First-principles data

Task: estimate the r²SCAN result for La2Ni16Cu in R3m.
Answer: intraband plasma frequency 2.74 eV, RMS Fermi velocity 1.87 ×10⁵ m/s, resistivity–mean free path product (ρλ) 17.9 ×10⁻¹⁶ Ω m², ħω_p,min 2.66 eV, maximum Drude plasma frequency 2.77 eV and ρ × λ (best axis) 16.9 ×10⁻¹⁶ Ω m²

Task: estimate the r²SCAN result for Pd8GaSn2 in Immm.
Answer: intraband plasma frequency 5.45 eV, RMS Fermi velocity 7.14 ×10⁵ m/s, resistivity–mean free path product (ρλ) 12.3 ×10⁻¹⁶ Ω m², ħω_p,min 4.71 eV, maximum Drude plasma frequency 5.89 eV and ρ × λ (best axis) 10.6 ×10⁻¹⁶ Ω m²

Task: estimate the r²SCAN result for ScMn3Ni8 in P3m1.
Answer: intraband plasma frequency 3.19 eV, RMS Fermi velocity 2.15 ×10⁵ m/s, resistivity–mean free path product (ρλ) 15.0 ×10⁻¹⁶ Ω m², ħω_p,min 2.73 eV, maximum Drude plasma frequency 3.40 eV and ρ × λ (best axis) 14.3 ×10⁻¹⁶ Ω m²

Q: What does r²SCAN give for Sr6BiO8 in Fm-3m?
A: The intraband plasma frequency is 1.23 eV, the RMS Fermi velocity is 2.19 ×10⁵ m/s, the resistivity–mean free path product (ρλ) is 82.0 ×10⁻¹⁶ Ω m² and the current spin polarization is -31 %.

Q: What does r²SCAN give for SrPtAgGa2 in P4/nmm?
A: The intraband plasma frequency is 4.72 eV, the RMS Fermi velocity is 5.97 ×10⁵ m/s, the resistivity–mean free path product (ρλ) is 13.7 ×10⁻¹⁶ Ω m², the ħω_p,min is 3.72 eV, the maximum Drude plasma frequency is 5.15 eV and the ρ × λ (best axis) is 11.2 ×10⁻¹⁶ Ω m².

Task: estimate the r²SCAN result for AcGa in Cmcm.
Answer: intraband plasma frequency 2.40 eV, RMS Fermi velocity 3.56 ×10⁵ m/s, resistivity–mean free path product (ρλ) 35.5 ×10⁻¹⁶ Ω m², ħω_p,min 2.22 eV, maximum Drude plasma frequency 2.66 eV and ρ × λ (best axis) 27.4 ×10⁻¹⁶ Ω m²

Q: What does r²SCAN give for Sc4SeS2 in R-3m?
A: The intraband plasma frequency is 1.50 eV, the RMS Fermi velocity is 1.95 ×10⁵ m/s, the resistivity–mean free path product (ρλ) is 46.8 ×10⁻¹⁶ Ω m², the ħω_p,min is 1.15 eV, the maximum Drude plasma frequency is 1.65 eV and the ρ × λ (best axis) is 39.3 ×10⁻¹⁶ Ω m².

Task: estimate the r²SCAN result for Ti2Mn3Ga in P63/mmc.
Answer: intraband plasma frequency 1.80 eV, RMS Fermi velocity 1.46 ×10⁵ m/s, resistivity–mean free path product (ρλ) 25.3 ×10⁻¹⁶ Ω m², ħω_p,min 1.57 eV, maximum Drude plasma frequency 1.90 eV and ρ × λ (best axis) 23.5 ×10⁻¹⁶ Ω m²

Q: What does r²SCAN give for Y3CrC3 in Cmcm?
A: The intraband plasma frequency is 2.01 eV, the RMS Fermi velocity is 2.80 ×10⁵ m/s, the resistivity–mean free path product (ρλ) is 36.4 ×10⁻¹⁶ Ω m², the ħω_p,min is 1.49 eV, the maximum Drude plasma frequency is 2.76 eV and the ρ × λ (best axis) is 20.8 ×10⁻¹⁶ Ω m².

Task: estimate the r²SCAN result for Sr2IrGa3 in P63/mmc.
Answer: intraband plasma frequency 3.53 eV, RMS Fermi velocity 4.85 ×10⁵ m/s, resistivity–mean free path product (ρλ) 20.0 ×10⁻¹⁶ Ω m², ħω_p,min 2.93 eV, maximum Drude plasma frequency 3.80 eV and ρ × λ (best axis) 17.2 ×10⁻¹⁶ Ω m²

Q: What does r²SCAN give for ScMo6S8 in P1?
A: The intraband plasma frequency is 1.25 eV, the RMS Fermi velocity is 1.46 ×10⁵ m/s, the resistivity–mean free path product (ρλ) is 48.6 ×10⁻¹⁶ Ω m², the ħω_p,min is 1.13 eV, the maximum Drude plasma frequency is 1.35 eV and the ρ × λ (best axis) is 43.6 ×10⁻¹⁶ Ω m².

Task: estimate the r²SCAN result for YNi2AsN in Cmcm.
Answer: intraband plasma frequency 3.55 eV, RMS Fermi velocity 3.27 ×10⁵ m/s, resistivity–mean free path product (ρλ) 14.1 ×10⁻¹⁶ Ω m², ħω_p,min 3.15 eV, maximum Drude plasma frequency 3.78 eV and ρ × λ (best axis) 13.0 ×10⁻¹⁶ Ω m²

Q: What does r²SCAN give for Ag2Al3 in R-3m?
A: The intraband plasma frequency is 6.69 eV, the RMS Fermi velocity is 9.93 ×10⁵ m/s, the resistivity–mean free path product (ρλ) is 11.9 ×10⁻¹⁶ Ω m², the ħω_p,min is 5.26 eV, the maximum Drude plasma frequency is 7.30 eV and the ρ × λ (best axis) is 10.3 ×10⁻¹⁶ Ω m².

Q: What does r²SCAN give for Sc6Mg5Ag in Cmmm?
A: The intraband plasma frequency is 3.10 eV, the RMS Fermi velocity is 3.09 ×10⁵ m/s, the resistivity–mean free path product (ρλ) is 17.5 ×10⁻¹⁶ Ω m², the ħω_p,min is 2.71 eV, the maximum Drude plasma frequency is 3.35 eV and the ρ × λ (best axis) is 15.1 ×10⁻¹⁶ Ω m².

Task: estimate the r²SCAN+rVV10 result for CePuAs2 in P4/mmm.
Answer: intraband plasma frequency 1.25 eV, RMS Fermi velocity 1.36 ×10⁵ m/s, resistivity–mean free path product (ρλ) 76.7 ×10⁻¹⁶ Ω m², ħω_p,min 1.19 eV, maximum Drude plasma frequency 1.36 eV and ρ × λ (best axis) 74.4 ×10⁻¹⁶ Ω m²

Task: estimate the r²SCAN result for CaMg4Sn2 in P4_2/mnm.
Answer: intraband plasma frequency 2.85 eV, RMS Fermi velocity 4.49 ×10⁵ m/s, resistivity–mean free path product (ρλ) 29.9 ×10⁻¹⁶ Ω m², ħω_p,min 2.53 eV, maximum Drude plasma frequency 3.00 eV and ρ × λ (best axis) 28.6 ×10⁻¹⁶ Ω m²

Task: estimate the r²SCAN result for Y6RhP2Se3 in C2/m.
Answer: intraband plasma frequency 2.18 eV, RMS Fermi velocity 3.06 ×10⁵ m/s, resistivity–mean free path product (ρλ) 35.7 ×10⁻¹⁶ Ω m², ħω_p,min 1.67 eV, maximum Drude plasma frequency 2.54 eV and ρ × λ (best axis) 28.7 ×10⁻¹⁶ Ω m²

Task: estimate the r²SCAN result for Rh2GeP in P2_1/c.
Answer: intraband plasma frequency 2.79 eV, RMS Fermi velocity 5.45 ×10⁵ m/s, resistivity–mean free path product (ρλ) 36.3 ×10⁻¹⁶ Ω m², ħω_p,min 2.03 eV, maximum Drude plasma frequency 3.62 eV and ρ × λ (best axis) 23.2 ×10⁻¹⁶ Ω m²

Task: estimate the r²SCAN result for Zr5MoN6 in C2/m.
Answer: intraband plasma frequency 5.39 eV, RMS Fermi velocity 5.68 ×10⁵ m/s, resistivity–mean free path product (ρλ) 10.2 ×10⁻¹⁶ Ω m², ħω_p,min 4.50 eV, maximum Drude plasma frequency 6.65 eV and ρ × λ (best axis) 7.10 ×10⁻¹⁶ Ω m²

Q: What does r²SCAN give for SrRh4Ge6 in I-42m?
A: The intraband plasma frequency is 2.81 eV, the RMS Fermi velocity is 5.44 ×10⁵ m/s, the resistivity–mean free path product (ρλ) is 36.9 ×10⁻¹⁶ Ω m², the ħω_p,min is 1.25 eV, the maximum Drude plasma frequency is 3.33 eV and the ρ × λ (best axis) is 26.9 ×10⁻¹⁶ Ω m².

Q: What does r²SCAN+rVV10 give for In2SnSb3 in Cc?
A: The intraband plasma frequency is 1.83 eV, the RMS Fermi velocity is 3.65 ×10⁵ m/s, the resistivity–mean free path product (ρλ) is 57.1 ×10⁻¹⁶ Ω m², the ħω_p,min is 1.38 eV, the maximum Drude plasma frequency is 2.18 eV and the ρ × λ (best axis) is 42.4 ×10⁻¹⁶ Ω m².

Q: What does r²SCAN give for Zr2Pt3Si4 in Cmce?
A: The intraband plasma frequency is 2.67 eV, the RMS Fermi velocity is 3.58 ×10⁵ m/s, the resistivity–mean free path product (ρλ) is 28.7 ×10⁻¹⁶ Ω m², the ħω_p,min is 1.75 eV, the maximum Drude plasma frequency is 3.21 eV and the ρ × λ (best axis) is 22.2 ×10⁻¹⁶ Ω m².

Task: estimate the r²SCAN result for Y2Al2Ge in Cmcm.
Answer: intraband plasma frequency 3.20 eV, RMS Fermi velocity 4.14 ×10⁵ m/s, resistivity–mean free path product (ρλ) 21.4 ×10⁻¹⁶ Ω m², ħω_p,min 2.03 eV, maximum Drude plasma frequency 4.45 eV and ρ × λ (best axis) 11.6 ×10⁻¹⁶ Ω m²

Task: estimate the r²SCAN result for Ca2Ga3Al2 in C2/m.
Answer: intraband plasma frequency 4.50 eV, RMS Fermi velocity 7.50 ×10⁵ m/s, resistivity–mean free path product (ρλ) 19.3 ×10⁻¹⁶ Ω m², ħω_p,min 3.02 eV, maximum Drude plasma frequency 5.60 eV and ρ × λ (best axis) 13.3 ×10⁻¹⁶ Ω m²